Task: estimate the SOGGA result for Sr3Pd6Sn3AsP2 (space group Fmm2) (remark: doubtful: it includes the strain energy of another functional's geometry).
Answer: enthalpy of mixing ΔH_mix from the I4mm end members SrPd2SnP and SrPd2SnAs -4.958 meV atom⁻¹